Calculated properties

- SrPd2Bi2 (P21/m), (010) surface, ending in SrPd2Bi2 over SrPd2Bi2: r2SCAN+rVV10 E_surf 0.80 J/m^2